{"compound": "Ga2Si2O7", "space_group": "P21/c, #14", "method": "HSE06", "total magnetic moment [μB per formula unit]": 0.00}
{"compound": "Ca3HgO2(O2)2", "space_group": "C2, #5", "method": "r²SCAN", "total magnetic moment [μB per formula unit]": 0.00}
{"compound": "FeTaO4 (iron orthotantalate)", "space_group": "Cmcm, #63", "method": "PBE+U", "remark": "another spin order may be lower", "total magnetic moment [μB per formula unit]": 5.00}
{"compound": "Hf2TaVS8", "space_group": "P3m1, #156", "method": "r²SCAN", "remark": "another spin order may be lower", "total magnetic moment [μB per formula unit]": 1.08}
{"compound": "NbV2B6", "space_group": "P6/mmm, #191", "method": "PBE", "total magnetic moment [μB per formula unit]": 0.00}
{"compound": "Pt4Cu3Ge", "space_group": "I4/mmm, #139", "method": "r²SCAN", "total magnetic moment [μB per formula unit]": 0.00}
{"compound": "YPtAs", "space_group": "P63/mmc, #194", "method": "r²SCAN", "total magnetic moment [μB per formula unit]": 0.00}
{"compound": "Cs5BiH2", "space_group": "Cmmm, #65", "method": "r2SCAN+rVV10", "total magnetic moment [μB per formula unit]": 0.00}
{"compound": "Mn2Fe3Co2", "space_group": "C2/m", "method": "HSE06", "remark": "another spin order may be lower", "total magnetic moment [μB per formula unit]": 19.94}
{"compound": "CrAu4", "space_group": "C2/m, #12", "method": "HSEsol", "total magnetic moment [μB per formula unit]": 0.00}
{"compound": "CaLa4Si3O13", "space_group": "P63, #173", "method": "r²SCAN", "total magnetic moment [μB per formula unit]": 0.00}
{"compound": "Sr2NiPd2", "space_group": "Immm, #71", "method": "r²SCAN", "total magnetic moment [μB per formula unit]": 0.00}
{"compound": "Fe2Co3", "space_group": "I4/mmm, #139", "method": "HSE06", "total magnetic moment [μB per formula unit]": 11.59}
{"compound": "GaVO4 (gallium orthovanadate)", "space_group": "P-1, #2", "method": "r2SCAN+U", "total magnetic moment [μB per formula unit]": 0.00}
{"compound": "YVH6", "space_group": "C2/m", "method": "r²SCAN", "total magnetic moment [μB per formula unit]": 0.00}
{"compound": "MnAgAuZn", "space_group": "F-43m, #216", "method": "r²SCAN", "total magnetic moment [μB per formula unit]": 4.27}
{"compound": "Hf5Si3B", "space_group": "P63/mcm, #193", "method": "r²SCAN", "total magnetic moment [μB per formula unit]": 0.00}
{"compound": "EuZn11", "space_group": "I41/amd, #141", "method": "r²SCAN", "total magnetic moment [μB per formula unit]": 0.00}
{"compound": "Rh12Ag3In14", "space_group": "P-3m1", "method": "r²SCAN", "total magnetic moment [μB per formula unit]": 0.00}
{"compound": "Sc4Co2RhGa", "space_group": "R-3m", "method": "r²SCAN", "total magnetic moment [μB per formula unit]": 0.00}
{"compound": "Ca2Bi2Se2S3", "space_group": "R-3m, #166", "method": "r²SCAN", "total magnetic moment [μB per formula unit]": 0.00}
{"compound": "TiTa2CAs", "space_group": "Cmcm, #63", "method": "r²SCAN", "total magnetic moment [μB per formula unit]": 0.00}
{"compound": "W4FeCoB4", "space_group": "P4/mnc, #128", "method": "r²SCAN", "total magnetic moment [μB per formula unit]": 0.00}
{"compound": "KTlCr2F6", "space_group": "Fm-3m, #225", "method": "r2SCAN0", "remark": "another spin order may be lower", "total magnetic moment [μB per formula unit]": 8.0}
{"compound": "Zn5N3", "space_group": "R-3m, #166", "method": "r²SCAN", "total magnetic moment [μB per formula unit]": 0.00}
{"compound": "Li2YAlS4", "space_group": "I-42m, #121", "method": "r²SCAN", "total magnetic moment [μB per formula unit]": 0.00}
{"compound": "CuInTe2 (copper indium ditelluride)", "space_group": "Pna21, #33", "method": "r2SCAN+rVV10", "total magnetic moment [μB per formula unit]": 0.00}
{"compound": "La2InN", "space_group": "P63/mmc", "method": "r²SCAN", "remark": "the magnetic order is undecided", "total magnetic moment [μB per formula unit]": 0.89}
{"compound": "Cs4BiCu6SbF22", "space_group": "Pm, #6", "method": "r2SCAN+U", "remark": "the magnetic order is undecided", "total magnetic moment [μB per formula unit]": 2.00}
{"compound": "TiV2CN2", "space_group": "P3m1, #156", "method": "r²SCAN", "remark": "another spin order may be lower", "total magnetic moment [μB per formula unit]": 1.58}
{"compound": "RbTlPuCl6", "space_group": "Cc", "method": "r2SCAN+U", "total magnetic moment [μB per formula unit]": 4.00}
{"compound": "Rb2PtTe2", "space_group": "Immm, #71", "method": "r2SCAN+rVV10", "total magnetic moment [μB per formula unit]": 0.00}